Calculated properties

When Co4Sc3LaGe2Si2 [I4mm, No. 107] is calculated with PBEsol, the computed electronic band gap is 0.0 eV.
When NaAgN2O4 [Fdd2, No. 43] is calculated with r²SCAN (remark: signs depend on the cell's orientation), the ionic part of the EO coefficient r23 is 2.82 pm/V, the ionic part of the EO coefficient r13 is 0.89 pm/V, the ionic part of the EO coefficient r42 is -1.42 pm/V, the ionic part of the EO coefficient r33 is -0.30 pm/V and the ionic part of the EO coefficient r51 is -1.27 pm/V.
When the Mo self-interstitial (Mo(i)) in 3R-MoSe2 [R3m, No. 160] is calculated with DD-RSH-CAM (remark: further charges may be stable), the (+/0) donor level above the valence band is 1.15 eV and the (+/0) donor level below the conduction band is 0.23 eV.
When AlLiSe2 [P-4m2, No. 115] is calculated with rVV10, the me* is 0.18 m_0.
We ran r2SCAN+U on Mn4Nb2O9 [P-3c1] and found that its Mn RMS displacement per axis at 298 K is 0.084 Å, its Nb RMS displacement per axis at 298 K is 0.067 Å and its O RMS displacement per axis at 298 K is 0.084 Å.
When MgSrBr4 [P2/m, No. 10] is calculated with r2SCAN+rVV10, the computed min. direct gap is 4.30 eV.
We ran TASK on PbTiSe3 [Amm2] (on the lattice of PbHfSe3) and found that its computed electronic band gap is 0.4 eV.
When P2O5 [C2/c] is calculated with G₀W₀@r2SCAN, the lowest direct r2SCAN+G0W0 bandgap is 9.22 eV and the G₀W₀/r²SCAN gap difference Eg(direct) − Eg(fundamental) is 0.06 eV.
We ran r2SCAN+rVV10 on NpRb2Cl4F2 [C2/m, No. 12] and found that its on-site magnetic moment m_Np is 2.51 Bohr magnetons.
When BePt4Pd6Co4 [I4/mmm, No. 139] (double counting: fixed, bands: r2scan, kelvin: 600) is calculated with r2SCAN+DMFT at 600 K with a fixed double counting, the minimum of the magnetic-ion character at the VBM and at the CBM (DMFT, 0 if gapless or if the gap is set by a wide band) is 0.00 %.
We ran PBEsol on Pb3CaO2Po2 [Imma, No. 74] and found that its E_form is -0.9 eV/atom.
When AlCo3Mo2 [Cmmm, No. 65] (at 2 GPa) is calculated with PBEsol, the volume per atom is 12 Å3/atom.
When KC6OF5·2H2O [C2/c, No. 15] is calculated with r2SCAN+rVV10, the hole effective mass mh* at 4° from the (100) normal is 1.8 m_0 and the hole mass along the b-axis is 8.2 m_0.
When PtPd5Y2 [Pbam, No. 55] is calculated with r²SCAN, the 450 nm reflectance is 59 %, the 550 nm reflectance is 51 %, the 633 nm reflectance is 45 % and the 650 nm reflectance is 44 %.
When Bi2TbLi3 [P-3m1, No. 164] is calculated with r²SCAN, the dip position in the reflection spectrum is 510 nm and the R_min at the reflectivity dip is 39 %.
We ran PBEsol on ZrGd3O [P-4m2, No. 115] (uniaxially strained by -4.5% along [001]) and found that its lattice constant a is 4.875 Å, its lattice constant c is 4.576 Å, its mass per unit volume is 8.839 g/cc, its average distance from each atom to its closest neighbor is 2.558 Å, its shortest O–X distance (X in the first shell) is 2.288 Å and its maximum distance from O to its first-shell neighbors is 2.438 Å.
We ran r2SCAN+rVV10 on Pd7Se4 [P21212, No. 18] and found that its modulus of rigidity is 30 GPa and its elastic modulus (E) is 85 GPa.
When LaFe2C2 [Fddd] is calculated with r²SCAN, the 5d orbital population per La atom (occupied states) is 2.2, the 4f orbital population per La atom (occupied states) is 0.3, the La 4f-band center vs. EF (occupied states) is -2.28 eV, the 3d orbital population per Fe atom (occupied states) is 6.7, the Fe 3d-band center vs. EF (occupied states) is -2.44 eV and the 2p orbital population per C atom (occupied states) is 3.3.
When a stack of two TaCoTe4 monolayers is calculated with r2SCAN+rVV10 (remark: this method failed a lab check: work of separation), the work of separation is 0.357 J/m2.
When a Sc atom occupying a Mg lattice site (Sc(Mg)) in trigonal Bi2Mg3 (under growth conditions most conducive to the defect, on the 1a site at (0, 0, 0)) is calculated with r2SCAN+rVV10 with HSE06 band edges (remark: further charges may be stable), the formation energy in the +1 charge state with the Fermi level at the valence band maximum is -0.03 eV.
When PdSc2Ge2 [P4/mbm, No. 127] is calculated with r²SCAN, the Fermi-level density of states is 0.59 per eV per atom.
When Cu3Ag2Ni [P2/m, No. 10] is calculated with HSE06, the E_form is 0.1 eV/atom.
We ran MACE-MPA-0 (machine-learned potential) on SnGaBO4 [Pnma] and found that its E_form is -2.1 eV/atom.
We ran Boltzmann equation in r2SCAN, with Se's mass set to 127.6 on Cu3PSe2S2 [Pmn21] (temperature: 300, mass of: Se, mass: 127.6) and found that its average lattice thermal conductivity at 300 K (BTE, r2SCAN) with the atomic mass of one element changed is 2.64 W/m-K, its lattice thermal conductivity along the most conductive direction at 300 K (BTE, r2SCAN, atomic mass of one element changed) is 2.99 W/m-K, its smallest principal component of the lattice thermal conductivity tensor at 300 K from the Boltzmann transport equation with r²SCAN and a modified mass for one element is 2.26 W/m-K, its ratio of κph along the most conductive direction to that along the least conductive at 300 K with one element assigned a different mass (Boltzmann transport, r²SCAN meta-GGA) is 1.32, its r2SCAN BTE isotope-pure κph at T = 300 K, averaged over directions, with one element assigned a different mass is 2.66 W/m-K and its mean fractional linewidth ⟨Γ/ω⟩ at T = 300 K from the phonon BTE (r2SCAN, one element assigned a different mass) is 3.34 %.